At the DFT (r2SCAN) level, ZnCaSrP₂ in Cmc2₁ shows a largest longitudinal e of 1.09 C/m², a largest longitudinal d of 27.8 pC/N, a largest shear d of 37.2 pC/N, a size of hydrostatic d of 8.4 pC/N, a largest longitudinal g of 148 mV m/N and a largest thickness coupling k2 of 11.0 %.

According to r2SCAN+rVV10 and r2SCAN, Mg₄Se₃S in R3m has a largest longitudinal e of 0.31 C/m², a largest longitudinal d of 5.6 pC/N, a largest shear d of 9.8 pC/N, a size of hydrostatic d of 0.1 pC/N, a largest longitudinal g of 92.9 mV m/N and a largest thickness coupling k2 of 1.8 %.

According to r2SCAN+rVV10 and r2SCAN, Zn₃MgTe₄ in I4̄2m has a largest longitudinal e of 0.00 C/m², a largest longitudinal d of 0.0 pC/N, a largest shear d of 0.2 pC/N, a size of hydrostatic d of 0.0 pC/N, a largest longitudinal g of 0.5 mV m/N and a largest thickness coupling k2 of 0.0 %.

According to DFT (r2SCAN), SrLa2ZrO6 in R3 has a largest longitudinal e of 1.21 C/m², a largest longitudinal d of 10.6 pC/N, a largest shear d of 9.7 pC/N, a size of hydrostatic d of 9.9 pC/N, a largest longitudinal g of 56.4 mV m/N and a largest thickness coupling k2 of 6.6 %.

According to DFT (r2SCAN), GaLiSiO₄ in R3 has a largest longitudinal e of 0.11 C/m², a largest longitudinal d of 0.6 pC/N, a largest shear d of 1.0 pC/N, a size of hydrostatic d of 0.2 pC/N, a largest longitudinal g of 12.0 mV m/N and a largest thickness coupling k2 of 0.1 %.

At the r2SCAN and HSE06 level, SrPdRhO6 in P312 shows a largest longitudinal e of 0.13 C/m², a largest longitudinal d of 2.3 pC/N, a largest shear d of 6.6 pC/N, a size of hydrostatic d of 0.0 pC/N, a largest longitudinal g of 12.2 mV m/N and a largest thickness coupling k2 of 0.0 %.

According to DFT (r2SCAN), Bi₄Ni₄Zr₂Hf in I4̄2m has a largest longitudinal e of 0.15 C/m², a largest longitudinal d of 1.4 pC/N, a largest shear d of 2.6 pC/N, a size of hydrostatic d of 0.0 pC/N, a largest longitudinal g of 6.4 mV m/N and a largest thickness coupling k2 of 0.1 %.

According to DFT (r2SCAN), FeNbSb half-Heusler has a largest longitudinal e of 2.41 C/m², a largest longitudinal d of 16.8 pC/N, a largest shear d of 29.1 pC/N, a size of hydrostatic d of 0.0 pC/N, a largest longitudinal g of 39.8 mV m/N and a largest thickness coupling k2 of 5.5 %.

According to r2SCAN+rVV10 and r2SCAN, CdMgTe₂ in R3m has a largest longitudinal e of 0.16 C/m², a largest longitudinal d of 4.2 pC/N, a largest shear d of 6.9 pC/N, a size of hydrostatic d of 0.2 pC/N, a largest longitudinal g of 55.4 mV m/N and a largest thickness coupling k2 of 0.5 %.

According to DFT (r2SCAN), luzonite-type Ga₃InN₄ has a largest longitudinal e of 0.51 C/m², a largest longitudinal d of 1.9 pC/N, a largest shear d of 3.4 pC/N, a size of hydrostatic d of 0.0 pC/N, a largest longitudinal g of 19.7 mV m/N and a largest thickness coupling k2 of 0.7 %.

According to DFT (r2SCAN), ZnGaAlSe4 in I-4 has a largest longitudinal e of 0.09 C/m², a largest longitudinal d of 1.2 pC/N, a largest shear d of 2.6 pC/N, a size of hydrostatic d of 0.0 pC/N, a largest longitudinal g of 14.6 mV m/N and a largest thickness coupling k2 of 0.1 %.

According to r2SCAN+rVV10 and r2SCAN, Sr₂SiSe₄ in Ama2 has a largest longitudinal e of 0.52 C/m², a largest longitudinal d of 15.5 pC/N, a largest shear d of 31.3 pC/N, a size of hydrostatic d of 0.7 pC/N, a largest longitudinal g of 141 mV m/N and a largest thickness coupling k2 of 4.6 %.

At the DFT (r2SCAN) level, CuCo4InSe8 in F-43m shows a largest longitudinal e of 0.24 C/m², a largest longitudinal d of 2.3 pC/N, a largest shear d of 3.9 pC/N, a size of hydrostatic d of 0.0 pC/N, a largest longitudinal g of 14.4 mV m/N and a largest thickness coupling k2 of 0.2 %.

At the r2SCAN+U and HSE06 level, Mo₂MgBa₃O₉ in C2 shows a largest longitudinal e of 0.79 C/m², a largest longitudinal d of 3.7 pC/N, a largest shear d of 6.2 pC/N, a size of hydrostatic d of 4.6 pC/N, a largest longitudinal g of 17.2 mV m/N and a largest thickness coupling k2 of 1.2 %.